Simulation summary

Calculations on cubic Li3La in Pm-3m, No. 221 with PBE (remark: doubtful: the cell and its end members may not have kept one structure) yield a ΔE_mix vs. Fm-3m La and Fm-3m Li of 275.3 meV per atom.